Task: estimate the HSE06 hybrid DFT result for GeSi2 (P-3m1) (+1% biaxial strain in the (0001) plane).
Answer: calculated E_gap 1.07 eV

Q: What does rVV10 give for a sheet of ScBi4SbTe9 (Cm) (2 layers)?
A: The cleavage energy E_cl is 0.42 J m-2.

Q: What does r2SCAN with HSE06 band edges give for La on Ca's site in Ca3Al2N4 (C2/c) (site 8f at 0.12 0.36 0.55) (remark: further charges may be stable)?
A: The number of unpaired electrons in the +1 charge state is 0.00 and the number of unpaired electrons in the 0 charge state is 1.

Q: What does r2SCAN+rVV10 give for C12H12N2O2S (P-1)?
A: The 24 component of the elastic stiffness tensor in Voigt notation is 2.0 GPa, the 25 component of the elastic stiffness tensor in Voigt notation is -0.4 GPa, the 26 component of the elastic stiffness tensor in Voigt notation is 5.6 GPa, the 34 component of the elastic stiffness tensor in Voigt notation is 7.5 GPa, the 35 component of the elastic stiffness tensor in Voigt notation is 7.9 GPa and the 36 component of the elastic stiffness tensor in Voigt notation is 3.3 GPa.

Task: estimate the r2SCAN meta-GGA result for VAl5 (P6322).
Answer: V-site V_zz 2.75 ×10²¹ V/m², asymmetry parameter of the electric field gradient at V 0.18, abs(C_Q) for V 3.45 MHz and highest-frequency V NQR line 0.738 MHz

Q: What does r2SCAN+SOC give for BaCu2Si (R-3m)?
A: The electronic DOS in a window of about ±0.4 eV centered on the Fermi energy is 0.406 states/eV per atom.

Task: estimate the r2SCAN with HSE06 band edges result for the O self-interstitial in Rb4ThMo4O16 (C2/c) (remark: further charges may be stable).
Answer: FWHM at 300 K of the luminescence from hole capture by a centre of charge -2 0.69 eV

Task: estimate the r2SCAN meta-GGA result for CaLa2PtAl3Ge2 (Amm2).
Answer: real permittivity ε′ at 633 nm 8.4 and absorptive part ε_2 of the complex permittivity for 633 nm light 24

Task: estimate the r2SCAN+rVV10 result for a-IGZO (In:Zn:Ga = 38:36:26) (remark: a learned potential made the glass).
Answer: electronic dielectric constant ε_el 4.18 and static dielectric constant (electronic + ionic) 14.2

Q: What does HSE06 with spin-orbit coupling give for KZn4(BO3)3 (P2/c) (on the r2SCAN structure)?
A: The calculated E_gap is 4.75 eV.

Task: estimate the r2SCAN meta-GGA result for BaY6Si3B6O24F2 (P3m1).
Answer: rms vibrational amplitude of barium along a single axis at T = 0 K 0.037 angstrom, rms vibrational amplitude of yttrium along a single axis at T = 0 K 0.034 angstrom, rms vibrational amplitude of silicon along a single axis at T = 0 K 0.040 angstrom, rms vibrational amplitude of boron along a single axis at T = 0 K 0.050 angstrom, rms vibrational amplitude of oxygen along a single axis at T = 0 K 0.053 angstrom and rms vibrational amplitude of fluorine along a single axis at T = 0 K 0.060 angstrom

Q: What does r2SCAN meta-GGA give for a (1 1 0)-oriented ZnBr2 surface (I-42d) (6.1 Å film)?
A: The VBM depth below vacuum is 7.32 eV.

Task: estimate the r2SCAN+U and HSE06 result for LiTiP2O7 (P21) (remark: signs depend on the cell's orientation).
Answer: piezoelectric coefficient d14 1.0 pC/N, piezoelectric coefficient d16 1.8 pC/N, piezoelectric coefficient d21 2.1 pC/N, piezoelectric coefficient d22 -0.4 pC/N, piezoelectric coefficient d23 3.3 pC/N and piezoelectric coefficient d25 3.0 pC/N

Q: What does r2SCAN meta-GGA give for KPa2ZrP4 (R-3m)?
A: The K_0 is 75 GPa.

Task: estimate the HSE06 hybrid DFT result for the (01-120) surface of HgIn4P4S (R3m) (ending in Hg over In4P4S, from the bulk band edges).
Answer: surface EA 4.36 eV

Q: What does r2SCAN+rVV10 give for Cs2MgBr4 (I4/mmm)?
A: The ΔE_hull is 14 meV per atom, the cohesion energy is 3.27 eV/atom and the density ρ is 4.03 g/cc.

Q: What does r2SCAN+rVV10 give for Ba2NiRhBi4 (Amm2)?
A: The hyperbolic spectral bandwidth Δ(ħω) is 0.00 eV and the average interband contribution to Im(ε) in the 800–2500 nm range is 30.

Q: What does r2SCAN meta-GGA give for Mn2CoAl2B2 (Cmmm)?
A: The log-log slope of magnetic moment versus volume is 2.39 and the bulk modulus under hydrostatic loading is 145 GPa.

Q: What does r2SCAN meta-GGA give for the (100) surface of DyPtSb (F-43m) (ending in half a plane of Pt over DySb)?
A: The outward relaxation of surface Pt atoms relative to the slab center is -0.56 angstrom.

Task: estimate the DFT (PBEsol) result for Zr3MnO (Pm-3m) (-1% uniaxial strain along [110]).
Answer: total magnetic moment per atom 0.52 μB per atom

Q: What does r2SCAN+rVV10 give for Tl2PtI5 (Fmmm)?
A: The daylight transmittance of a 10 nm film is 70 %, the hyperbolic spectral bandwidth Δ(ħω) is 1.00 eV and the average interband contribution to Im(ε) in the 800–2500 nm range is 0.45.

Task: estimate the r2SCAN+U result for Ba2CoB6O12 (R-3).
Answer: E_form -2.76 eV/atom

Task: estimate the r2SCAN+rVV10 result for Ba4Te3Se (Cmmm) (at 600 K).
Answer: median mean free path of heat-carrying phonons 15 nm, median group velocity of heat-carrying phonons 1.6 km/s and thermal-conductivity-weighted median phonon lifetime 7.7 ps

Task: estimate the r2SCAN meta-GGA result for YNiRh2Si2 (Imma).
Answer: bare conduction-electron plasma energy E_p 3.00 eV, minimum unscreened plasma energy over polarizations 2.81 eV, lowest volume plasmon energy E_p 18.81 eV, Q_LSP (−ε′/ε″) at 633 nm 0.03, opaque-surface solar absorptance α_sol 49 % and daylight transmittance of a 10 nm film 27 %